First-principles data

Calculations on a Zr substitutional on In in rhombohedral indium sulfide [R3̄c] (at the allowed chemical potentials that minimize its formation energy) with r²SCAN with HSE06 band edges (remark: further charges may be stable) yield a formation energy with Fermi level at valence band top (charge +1) of -1.27 eV and a formation energy with Fermi level at valence band top (charge 0) of 0.12 eV. Calculations on a native In interstitial in chalcopyrite silver indium telluride (at the allowed chemical potentials that minimize its formation energy) with r²SCAN+rVV10 with HSE06 band edges yield a formation energy with Fermi level at valence band top (charge +1) of 1.05 eV, a formation energy with Fermi level at valence band top (charge 0) of 2.03 eV and a formation energy with Fermi level at valence band top (charge -1) of 3.25 eV. Calculations on a H interstitial defect in trigonal Li₃DySb₂ [P3̄m1] (at the allowed chemical potentials that minimize its formation energy) with r²SCAN with HSE06 band edges yield a formation energy with Fermi level at valence band top (charge +1) of 2.04 eV, a formation energy with Fermi level at valence band top (charge 0) of 1.50 eV and a formation energy with Fermi level at valence band top (charge -1) of 1.51 eV. With r²SCAN with HSE06 band edges, we obtain for a Cl substitutional on S in trigonal zinc sulfide [P3m1] (Wyck. 1a, frac. coords. 0 0 0.34, most defect-favoring growth limit) a formation energy with Fermi level at valence band top (charge +1) of -1.44 eV, a formation energy with Fermi level at valence band top (charge 0) of 1.91 eV and a formation energy with Fermi level at valence band top (charge -1) of 5.27 eV. With r²SCAN with HSE06 band edges, we obtain for a Cu interstitial defect in rocksalt lithium hydride (at the allowed chemical potentials that minimize its formation energy) a formation energy with Fermi level at valence band top (charge +1) of -0.80 eV and a formation energy with Fermi level at valence band top (charge 0) of 3.14 eV. With r²SCAN with HSE06 band edges, we obtain for Br on Se's site in HgRh2Se4 [Fd-3m] (in the growth that favours it most) (remark: further charges may be stable) a formation energy with Fermi level at valence band top (charge +1) of 0.15 eV and a formation energy with Fermi level at valence band top (charge 0) of 1.09 eV. With r²SCAN with HSE06 band edges, we obtain for Mn on Cu's site in AgCuAl2S4 [I-42m] (in the growth that favours it most) a formation energy with Fermi level at valence band top (charge 0) of 1.65 eV, a formation energy with Fermi level at valence band top (charge -1) of 4.27 eV, a formation energy with Fermi level at valence band top (charge -2) of 7.10 eV and a formation energy with Fermi level at valence band top (charge -3) of 10.28 eV. With r²SCAN with HSE06 band edges, we obtain for a Li interstitial defect in cubic tungsten dinitride [Fd3̄m] (assuming phase equilibrium with the bulk decomposition products) a formation energy with Fermi level at valence band top (charge +1) of -1.31 eV and a formation energy with Fermi level at valence band top (charge 0) of 0.06 eV. Calculations on a F substitutional on Se in α-tin selenide [Pnma] (at the allowed chemical potentials that minimize its formation energy) with r²SCAN+rVV10 with HSE06 band edges (remark: further charges may be stable) yield a formation energy with Fermi level at valence band top (charge +1) of 0.32 eV, a formation energy with Fermi level at valence band top (charge 0) of 1.36 eV and a formation energy with Fermi level at valence band top (charge -1) of 2.56 eV. With r²SCAN with HSE06 band edges, we obtain for S on Se's site in Cu2MgSiSe2S2 [Fmm2] (in the growth that favours it most) a formation energy with Fermi level at valence band top (charge 0) of -0.03 eV, a formation energy with Fermi level at valence band top (charge -1) of 2.89 eV and a formation energy with Fermi level at valence band top (charge -2) of 5.02 eV. With r²SCAN with HSE06 band edges, we obtain for a Ge-site vacancy in rhombohedral Al₆Ge₅ [R3̄c] (Wyck. 18e, frac. coords 0.35 0 0.25, defect's lowest-energy growth limit) a formation energy with Fermi level at valence band top (charge +2) of 2.26 eV, a formation energy with Fermi level at valence band top (charge 0) of 2.10 eV, a formation energy with Fermi level at valence band top (charge -1) of 2.47 eV, a formation energy with Fermi level at valence band top (charge -2) of 2.96 eV, a formation energy with Fermi level at valence band top (charge -3) of 3.61 eV and a formation energy with Fermi level at valence band top (charge -4) of 4.38 eV. Calculations on an Al antisite on the S site in orthorhombic CaAl₄S₇ [Pmn2₁] (Wyckoff position 4b at (0.24, 0.82, 0.35), most favourable chemical potential limit for the defect) with r²SCAN with HSE06 band edges (remark: further charges may be stable) yield a formation energy with Fermi level at valence band top (charge -3) of 13.90 eV. With r²SCAN with HSE06 band edges, we obtain for a Li interstitial defect in NiAs-type barium oxide (at the allowed chemical potentials that minimize its formation energy) a formation energy with Fermi level at valence band top (charge +1) of -1.45 eV and a formation energy with Fermi level at valence band top (charge 0) of 2.34 eV. Calculations on a F antisite on the P site in tetragonal BaZnPF [P4/nmm] (at the allowed chemical potentials that minimize its formation energy) with r²SCAN with HSE06 band edges (remark: further charges may be stable) yield a formation energy with Fermi level at valence band top (charge 0) of 1.70 eV. With r²SCAN with HSE06 band edges, we obtain for a Mg substitutional on Ga in trigonal ordered AgGa₀.₅Al₀.₅O₂ [P3̄m1] (assuming phase equilibrium with the bulk decomposition products) (remark: further charges may be stable) a formation energy with Fermi level at valence band top (charge -1) of 2.04 eV. Calculations on an Al substitutional on Si in tetragonal silver orthosilicate [P4₂/n] (assuming phase equilibrium with the bulk decomposition products) with r²SCAN with HSE06 band edges yield a formation energy with Fermi level at valence band top (charge 0) of 1.58 eV and a formation energy with Fermi level at valence band top (charge -1) of 1.80 eV. Calculations on a Cl substitutional on O in rhombohedral Ag₃NSeO₃ [R3c] (assuming phase equilibrium with the bulk decomposition products) with r²SCAN with HSE06 band edges (remark: further charges may be stable) yield a formation energy with Fermi level at valence band top (charge 0) of 2.22 eV and a formation energy with Fermi level at valence band top (charge -1) of 2.77 eV. With r²SCAN with HSE06 band edges, we obtain for Na on K's site in KNa2YSi6O15 [Imma] (in the growth that favours it most) a formation energy with Fermi level at valence band top (charge +1) of -1.23 eV and a formation energy with Fermi level at valence band top (charge 0) of 0.05 eV. With r²SCAN with HSE06 band edges, we obtain for an Al substitutional on Zn in cubic ordered ZnTe₀.₁₂₅Se₀.₈₇₅ [F4̄3m] (Wyck. 16e, frac. coords 0.13 0.13 0.13, defect's lowest-energy growth limit) (remark: further charges may be stable) a formation energy with Fermi level at valence band top (charge +1) of -1.32 eV and a formation energy with Fermi level at valence band top (charge 0) of 0.79 eV. With r²SCAN with HSE06 band edges, we obtain for a Mn substitutional on Li in monoclinic LiBa₂ReN₄ [P2₁/m] (at the allowed chemical potentials that minimize its formation energy) (remark: further charges may be stable) a formation energy with Fermi level at valence band top (charge +3) of -3.01 eV, a formation energy with Fermi level at valence band top (charge +2) of -2.65 eV, a formation energy with Fermi level at valence band top (charge +1) of -2.17 eV and a formation energy with Fermi level at valence band top (charge 0) of 0.46 eV. With r²SCAN with HSE06 band edges, we obtain for Rh vacancy in ZnRh2O4 [Fd-3m] (in the growth that favours it most) a formation energy with Fermi level at valence band top (charge -3) of 7.30 eV. Calculations on a Hf-site vacancy in orthorhombic Er₂HfS₅ [Pnma] (at the allowed chemical potentials that minimize its formation energy) with r²SCAN with HSE06 band edges (remark: further charges may be stable) yield a formation energy with Fermi level at valence band top (charge +2) of 1.55 eV, a formation energy with Fermi level at valence band top (charge +1) of 2.23 eV, a formation energy with Fermi level at valence band top (charge 0) of 2.92 eV, a formation energy with Fermi level at valence band top (charge -2) of 5.20 eV, a formation energy with Fermi level at valence band top (charge -3) of 6.66 eV and a formation energy with Fermi level at valence band top (charge -4) of 7.97 eV. Calculations on Ba vacancy in rhombohedral BaTiO3 [R3m] (in the growth that favours it most) with r²SCAN with HSE06 band edges yield a formation energy with Fermi level at valence band top (charge +2) of 2.23 eV, a formation energy with Fermi level at valence band top (charge +1) of 2.98 eV and a formation energy with Fermi level at valence band top (charge -2) of 5.37 eV. With r²SCAN with HSE06 band edges, we obtain for a S antisite on the Zn site in tetragonal Zn₃BeS₄ [I4̄2m] (4d position, fractional coordinates 0, 0.5, 0.25, optimal growth conditions for forming this defect) a formation energy with Fermi level at valence band top (charge +3) of 1.79 eV, a formation energy with Fermi level at valence band top (charge +2) of 1.48 eV, a formation energy with Fermi level at valence band top (charge +1) of 1.60 eV, a formation energy with Fermi level at valence band top (charge 0) of 2.49 eV, a formation energy with Fermi level at valence band top (charge -1) of 4.65 eV and a formation energy with Fermi level at valence band top (charge -2) of 6.95 eV.